Q: What does r²SCAN give for ordered Si0.375Ge0.625 (R3m) (-1.5% biaxial strain in the (0001) plane)?
A: The strain energy per atom is 6.738 meV per atom and the average in-plane stress (σxx + σyy)/2 (tensile > 0) is -3.261 GPa.

Task: estimate the r²SCAN result for Li2AlIrO4 (P2/m) (-1% biaxial strain in the (100) plane).
Answer: strain energy per atom 2.403 meV per atom and average in-plane stress (σxx + σyy)/2 (tensile > 0) -4.351 GPa

Q: What does PET-MAD-S 1.6 (machine-learned potential) give for Ba2UP2O10 (C2/m) (+0.75% biaxial strain in the (100) plane)?
A: The strain energy per atom is 0.475 meV per atom and the average in-plane stress (σxx + σyy)/2 (tensile > 0) is 0.641 GPa.

Task: estimate the r2SCAN+D3(BJ) result for magnesium metasilicate post-perovskite (Cmcm) (+1.2% uniaxial strain along [100]).
Answer: strain energy per atom 2.053 meV per atom and axial stress under uniaxial loading (tensile positive) 7.288 GPa

Q: What does r²SCAN give for MgHgS2 (Cm) (-2% biaxial strain in the (001) plane)?
A: The strain energy per atom is 4.051 meV per atom and the average in-plane stress (σxx + σyy)/2 (tensile > 0) is -1.324 GPa.

Task: estimate the rev-vdW-DF2 result for HfZrPtSe6 (P3m1) (-1% biaxial strain in the (0001) plane).
Answer: strain energy per atom 2.309 meV per atom and average in-plane stress (σxx + σyy)/2 (tensile > 0) -1.506 GPa

Q: What does MS0 give for LuCuO2 (R-3m) (+2% biaxial strain in the (10-10) plane)?
A: The strain energy per atom is 8.594 meV per atom and the average in-plane stress (σxx + σyy)/2 (tensile > 0) is 5.491 GPa.

Q: What does r²SCAN give for CuAlSTe (Cc) (+3% biaxial strain in the (001) plane, other dimensions held)?
A: The strain energy per atom is 17.25 meV per atom and the average in-plane stress (σxx + σyy)/2 (tensile > 0) is 3.829 GPa.